| crystal | symmetry | theory | result |
|---|---|---|---|
| scandium orthovanadate (ScVO4) | No. 13 | GGA-PBEsol | volume of the conventional unit cell (12 atoms) 120.5 Å³; volume per atom 10.04 Å³ |
| CaNi2Zn3 | P6/mmm | r²SCAN | volume of the conventional unit cell (Z = 3) 276.8 Å³ |
| InO6Sc3 | No. 8 | GGA-PBE | volume of the conventional unit cell 252.3 Å³; number of atoms in the cell 20 |
| In2PAs | R3m | MACE-MPA-0 (machine-learned potential) | volume of the conventional unit cell (hexagonal axes, 24 atoms) 675.3 Å³; volume per atom 28.14 Å³ |
| AuTa | No. 129 | HSE | volume of the conventional unit cell (Z = 2) 69.98 Å³ |
| Ge3P2 | No. 12 | r²SCAN | volume of the conventional unit cell 967.2 Å³; number of formula units Z 8 |
| Ba2O6PbSn | No. 225 | DFT-LDA | volume of the conventional unit cell 574.1 Å³; number of atoms in the cell 40; volume per atom 14.35 Å³ |
| BeSc2Tc | No. 225 | r²SCAN | volume of the conventional unit cell (16 atoms) 263.7 Å³ |
| BNiY | No. 194 | GGA-PBE | volume of the conventional unit cell 89.04 Å³; number of atoms in the cell 6 |
| InGa3Te2Se2 | P3m1 | DFT-LDA | volume of the conventional unit cell 221.0 Å³; number of formula units Z 1 |
| HgMg2Te4Zn | No. 25 | PET-OMat-S (machine-learned potential) | volume of the conventional unit cell 270.2 Å³; number of formula units Z 1 |
| Hf3N16Sc8ZnZr4 | No. 160 | r²SCAN | volume of the conventional unit cell (hexagonal axes) 1107 Å³; number of atoms in the cell 96 |
| Co12FeIr | No. 148 | GGA-PBEsol | volume of the conventional unit cell (hexagonal axes) 452.0 Å³; number of formula units Z 3; volume per atom 10.76 Å³ |
| CoGa2 | No. 123 | DFT-LDA | volume of the conventional unit cell (3 atoms) 42.63 Å³ |
| Ti2GeSi3 | C2 | PET-OMat-S (machine-learned potential) | volume of the conventional unit cell 175.8 Å³; number of formula units Z 2 |
| Au2Cu3 | No. 166 | GGA-PBEsol | volume of the conventional unit cell (hexagonal axes) 218.7 Å³; number of atoms in the cell 15 |
| lead disulfide (PbS2) | No. 140 | r2SCAN+rVV10 | volume of the conventional unit cell (12 atoms) 280.9 Å³ |
| FeGeMn8 | No. 129 | r²SCAN | volume of the conventional unit cell (20 atoms) 276.6 Å³ |
| GeSnTe2 | No. 123 | PET-OMat-S (machine-learned potential) | volume of the conventional unit cell 120.2 Å³; number of formula units Z 1 |
| platinum (Pt) | No. 166 | SOGGA | volume of the conventional unit cell (hexagonal axes, 9 atoms) 134.0 Å³ |
| AlInMgS4 | No. 91 | r2SCAN+rVV10 | volume of the conventional unit cell 565.0 Å³; number of atoms in the cell 28 |
| diamond-structure elemental lead | No. 227 | GGA-PBE | volume of the conventional unit cell (8 atoms) 348.1 Å³; volume per atom 43.52 Å³ |
| CeNaP2Se6 | No. 14 | rVV10 | volume of the conventional unit cell 1043 Å³; number of formula units Z 4; volume per atom 26.07 Å³ |
| α-lithium iridate | No. 12 | rev-vdW-DF2 | volume of the conventional unit cell 218.9 Å³; number of atoms in the cell 24 |
| ORa4S3 | No. 12 | PET-MAD-S 1.6+D3(BJ) (machine-learned potential) | volume of the conventional unit cell (16 atoms) 521.1 Å³ |
| C12H10Cl2ZnN2O4 | No. 2 | SevenNet-l3i5+D3(BJ) (machine-learned potential) | volume of the conventional unit cell (Z = 1) 303.4 Å³; volume per atom 9.787 Å³ |
| AgHfNb | No. 129 | r²SCAN | volume of the conventional unit cell (6 atoms) 112.7 Å³ |
| AgCrTe2 | R3m | GGA-PBEsol | volume of the conventional unit cell (hexagonal axes, Z = 3) 299.7 Å³; volume per atom 24.98 Å³ |
| CsTe2 | No. 5 | r2SCAN+rVV10 | volume of the conventional unit cell (12 atoms) 569.0 Å³ |
| C16H18ClN3O2 | No. 2 | r2SCAN+rVV10 | volume of the conventional unit cell 741.6 Å³; number of atoms in the cell 80 |
| GeOSc3 | No. 221 | r²SCAN | volume of the conventional unit cell 80.76 Å³; number of atoms in the cell 5 |
| BrCaNYb | No. 160 | r²SCAN | volume of the conventional unit cell (hexagonal axes, 12 atoms) 238.6 Å³ |